Computed values

Q: What does GGA-PBEsol give for WVC2 [Pmm2, no. 25]?
A: The unit cell volume (Z = 1) is 38.83 Å³.